DFT results

Formula  Space group  Functional  Result
YTi2Rh3  P4/mmm, tetragonal  SCAN  unit cell volume 97.56 Å³; number of atoms in the cell 6
Zr3TiSe2Te6  P2/m, monoclinic  rev-vdW-DF2  conventional cell volume 336.6 Å³; number of formula units Z 1
NaCu3Se2  R-3m  DFT-r2SCAN  volume of the unit cell (hexagonal axes, Z = 3) 320.5 Å³
Ti2HfC2N  I4mm, tetragonal  DFT-PBEsol  volume of the unit cell (Z = 2) 126.6 Å³
Ga2SiS  I-42d, tetragonal  r²SCAN+rVV10  volume of the conventional unit cell (Z = 4) 340.6 Å³; volume per atom 21.29 Å³
TlCuFeF6  C2, monoclinic  r²SCAN+U  cell volume (18 atoms) 295.7 Å³; volume per atom 16.43 Å³
Hf2Ag  Cmmm, orthorhombic  DFT-PBE  volume of the conventional unit cell (Z = 4) 246.3 Å³
Y3SeP2  Immm, orthorhombic  PET-OMat-S (machine-learned potential)  volume of the conventional unit cell 277.9 Å³; number of atoms in the cell 12